r2SCAN with HSE06 band edges run on SnTe3O8 (Ia-3), aluminum incorporated on the tin sublattice (AlSn), growth conditions giving the lowest defect formation energy (remark: further charges may be stable) finished: formation energy at the VBM for charge state 0 = 1.79 eV, formation energy at the VBM for charge state -1 = 2.77 eV
r2SCAN with HSE06 band edges run on Sr3BO3P (P63/mmc), carbon incorporated on the phosphorus sublattice (CP), growth conditions giving the lowest defect formation energy finished: formation energy at the VBM for charge state +2 = 2.53 eV, formation energy at the VBM for charge state +1 = 2.75 eV, formation energy at the VBM for charge state 0 = 3.71 eV, formation energy at the VBM for charge state -1 = 5.58 eV
r2SCAN with HSE06 band edges run on shandite-type SnInCo3S2, vacancy on the sulfur sublattice (VS), growth conditions giving the lowest defect formation energy finished: formation energy at the VBM for charge state 0 = 1.89 eV, formation energy at the VBM for charge state -2 = 3.56 eV
r2SCAN+rVV10 with HSE06 band edges run on InRb6P3S14 (C2/c), vacancy on the rubidium sublattice (VRb), 8f site at (0.09, 0.12, 0.09), most favorable growth conditions for the defect (remark: further charges may be stable) finished: formation energy at the VBM for charge state 0 = 0.68 eV, formation energy at the VBM for charge state -1 = 1.58 eV